First-principles data

With PBE, we obtain for LuNi (space group Pnma) a cell volume V of 151.8 Å³ and a number of formula units Z of 4.

With PBEsol, we obtain for monoclinic silver indium sulfide (space group C2/m, #12) (remark: doubtful: it relaxed to a cell whose proportions differ from the given one's by over 8%) a cell volume of 188.6 Å³, a number of formula units Z of 2 and a volume per atom of 23.57 Å³.

With SevenNet-l3i5 (machine-learned potential), we obtain for LaTi3 (space group P-6m2) a volume of the unit cell (4 atoms) of 86.88 Å³.

Calculations on monoclinic Ge3 Ni2 Pd2 Si1 (space group Pm, #6) with PBEsol yield a cell volume (8 atoms) of 113.8 Å³.

Calculations on orthorhombic rubidium thallium nickel oxide (RbTlNiO2) (space group Cccm, #66) with PBE+U yield a volume of the unit cell of 776.4 Å³, a number of formula units Z of 8 and a volume per atom of 19.41 Å³.

With PET-OMat-S (machine-learned potential), we obtain for orthorhombic Cd4 Se3 Te1 (space group Amm2, #38) a unit cell volume (16 atoms) of 503.4 Å³ and a volume per atom of 31.46 Å³.

Calculations on hexagonal Sc4Al3 intermetallic (space group P6/mmm, #191) with r2SCAN yield a unit cell volume (7 atoms) of 141.8 Å³.

Calculations on monoclinic Ag2CuZn intermetallic (space group C2/m, #12) with HSE06 yield a unit-cell volume (Z = 2) of 125.0 Å³.

With PBEsol, we obtain for tetragonal Ga1 In2 P1 Sb2 (space group I-4m2, #119) a volume of the unit cell of 352.5 Å³ and a number of atoms in the cell of 12.

With PET-MAD-S 1.6+D3(BJ) (machine-learned potential), we obtain for monoclinic Bi1 Sb1 Se1 Te2 (space group Cm, #8) a unit-cell volume of 640.2 Å³ and a number of formula units Z of 4.

Calculations on Nb2WMo9 (space group Immm) with PET-OMAD-S (machine-learned potential) yield a unit-cell volume of 376.4 Å³ and a number of formula units Z of 2.

With PBE+U, we obtain for triclinic strontium vanadium manganese oxide (Sr5V2Mn3O15) (space group P1, #1) a volume of the conventional unit cell of 321.8 Å³ and a number of formula units Z of 1.